Calculated properties

## InSe [C2/m]
r²SCAN+rVV10 results
calculated minimum direct band gap: 1.58 eV
expt.: InSe (rhombohedral, R3m): smallest direct gap = 1.35 eV

## Cd2Hg3Te5 [R3m], -2% biaxial strain in the (0001) plane
Stillinger-Weber (force field) results
remark: without LO-TO splitting
highest optical phonon frequency at Γ: 201 cm-1

## AlCsSe2 [Ama2, #40]
DFT (r2SCAN) results
average volume per atom: 38.8 Å³/atom

## Au2RhLa5N [Cmc2_1, #36]
DFT (r2SCAN) results
N_5d(EF) of La in states/(eV·La atom): 0.73
N_4f(EF) of La in states/(eV·La atom): 0.076
N_4d(EF) of Rh in states/(eV·Rh atom): 0.13
N_5d(EF) of Au in states/(eV·Au atom): 0.044
N_2p(EF) of N in states/(eV·N atom): 0.077

## Si [C2/m, #12], -1% uniaxial strain along [100]
PET-OMat-S (machine-learned potential) results
strain-induced change in total energy: 0.762 meV/atom
uniaxial tensile stress (negative in compression): -1.151 GPa

## PuH3 [P6_3/mmc, #194]
LDA+U results
largest single-site spin moment (m_max): 4.027 Bohr magnetons

## NiCo5S8 [F-43m, #216]
DFT (r2SCAN) results
E_f: -0.53 eV/atom

## YbI2 [P-3m1, #164], at 300 K
r²SCAN+rVV10 results
κph: 1.9 W/m·K
lattice thermal conductivity κl in the absence of isotopic disorder: 1.9 W/m·K
lattice thermal conductivity at a crystallite size of 100 nm: 1.4 W/m·K
thermal diffusivity of the lattice: 1.8 mm²/s
volumetric heat capacity at constant volume: 1.05 MJ/(m³ K)
specific-heat-weighted anharmonic phonon linewidth in percent of frequency: 2.1

## SnPuAgCl6 [P-31c, #163]
r²SCAN+U results
dNN(Pu–Cl): 2.74 angstrom
dNN(Ag–Cl): 2.75 angstrom
dNN(Sn–Cl): 2.85 angstrom

## HfW2(111) [Fd-3m]/Sb2TeSe2(0001) [R3m] interface
r²SCAN+rVV10 results
remark: this method failed a lab check: work of separation
work of separation per unit area: 2.60 J m-2

## CuGaSe2 [P42/m]
DFT (PBEsol) results
GH: 4.14 GPa
modulus of elasticity (Hill average): 10.98 GPa
elastic modulus C11: 14.98 GPa
elastic modulus C12: 7.11 GPa
elastic modulus C13: 2.83 GPa

## amorphous 60La2O3-40MgO (mol%)
r²SCAN+rVV10 results
remark: a learned potential made the glass
density d: 5.69 g/cm^3

## Sc3Hf2NbN6 [C2/m]
DFT (r2SCAN) results
imaginary part of the interband dielectric function at 0.5 eV: 3.9
imaginary part of the interband dielectric function at 0.75 eV: 48
imaginary part of the interband dielectric function at 1 eV: 38
imaginary part of the interband dielectric function at 1.25 eV: 23
imaginary part of the interband dielectric function at 1.5 eV: 12
imaginary part of the interband dielectric function at 2 eV: 3.9

## Al4AuAg3Ca2 [P-4m2, #115]
DFT (r2SCAN) results
DOS at the Fermi level (SOC included): 0.41 per eV per atom

## Ti5Si3 on top of Si(001), with As segregation
DFT (r2SCAN) results
interfacial energy γ: 0.74 J m-2

## Sn2Ni4YLa [P-6m2, #187]
DFT (r2SCAN) results
CIE L*: 74
a*: 1
CIELAB b*: 7
CIELAB chroma: 7